Calculated properties

monoclinic Bi2PdZrO6 (space group #5), vacancy on the O sublattice (V_O), site 4c at 0.09 0.2 0.3 | DD-RSH-CAM (remark: further charges may be stable) | (+2/+1) double donor level above the valence band: 1.83 eV | (+2/+1) double donor level below the conduction band: 1.50 eV | (+1/0) donor level above the valence band: 2.27 eV | (+1/0) donor level below the conduction band: 1.07 eV
a-O66.67Si33.33, substitutional N on the O site (N_O), mean over sites | DFT (r2SCAN) (remark: the same calculation in HSE06 failed its lab check; a learned potential made the glass) | (+1/0) donor level above the valence band: 0.34 eV | (0/-1) acceptor level above the valence band: 2.98 eV
monoclinic SrCa5S6 (space group #12), H interstitial (H_i) | hybrid DFT (HSE06) | (+1/-1) transition level above the valence band: 2.23 eV | (+1/-1) transition level below the conduction band: 1.19 eV
rhombohedral Sc3GaO6 (space group #148), substitutional Mg on the Sc site (Mg_Sc) | r²SCAN with HSE06 band edges (remark: further charges may be stable) | (0/-1) acceptor level above the valence band: 1.07 eV | (0/-1) acceptor level below the conduction band: 5.19 eV
Cs3ZnH5 (space group I4/mcm), Li on Zn's site | r²SCAN with HSE06 band edges (remark: further charges may be stable) | (+1/-1) transition level above the valence band: 1.39 eV | (+1/-1) transition level below the conduction band: 2.32 eV
monoclinic Bi3In5S12 (space group #12), S on the In site (S_In), site 2a at 0 0 0 | hybrid DFT (HSE06) | (+1/-1) transition level above the valence band: 0.79 eV | (+1/-1) transition level below the conduction band: 1.29 eV
CdGeN2 (space group Pna21), In on Cd's site | hybrid DFT (HSE06) | (+1/0) donor level above the valence band: 2.25 eV | (+1/0) donor level below the conduction band: 0.02 eV
monoclinic Zn2Sn2As3P (space group #5), substitutional O on the P site (O_P) | r²SCAN+rVV10 with HSE06 band edges (remark: further charges may be stable) | (+1/-1) transition level above the valence band: 0.48 eV | (+1/-1) transition level below the conduction band: 0.49 eV
orthorhombic LaInS3 (space group #62), substitutional Zr on the La site (Zr_La) | hybrid DFT (HSE06) (remark: further charges may be stable) | (+2/+1) double donor level above the valence band: 0.52 eV | (+2/+1) double donor level below the conduction band: 1.27 eV | (+1/-1) transition level above the valence band: 1.51 eV | (+1/-1) transition level below the conduction band: 0.29 eV
orthorhombic Ca2ZrO4 (space group #55), substitutional Co on the Zr site (Co_Zr) | r²SCAN with HSE06 band edges (remark: further charges may be stable) | (+1/0) donor level above the valence band: 1.21 eV | (+1/0) donor level below the conduction band: 4.26 eV | (0/-1) acceptor level above the valence band: 1.86 eV | (0/-1) acceptor level below the conduction band: 3.60 eV | (-1/-2) double acceptor level above the valence band: 3.12 eV | (-1/-2) double acceptor level below the conduction band: 2.35 eV
Tb7RhI12 (space group R-3), interstitial H | DD-RSH-CAM (remark: 4f levels left out) | (+1/0) donor level above the valence band: 0.14 eV | (+1/0) donor level below the conduction band: 0.31 eV
ThOSe (space group P4/nmm), O vacancy | r²SCAN with HSE06 band edges (remark: further charges may be stable) | (+2/+1) double donor level above the valence band: 0.80 eV | (+2/+1) double donor level below the conduction band: 0.81 eV | (+1/0) donor level above the valence band: 1.48 eV | (+1/0) donor level below the conduction band: 0.13 eV